DFT-HSE06 gives C on N's site next to S on N's site in wurtzite AlN (space group P63mc) (remark: shallow levels aren't counted) a maximum stable charge of 2 e and a minimum stable defect charge q of 0 e. DFT-HSE06 predicts that the (F_i–S_C) defect complex in 4H-SiC (remark: shallow levels aren't counted) has a maximum stable charge of 3 e and a minimum stable defect charge q of -1 e.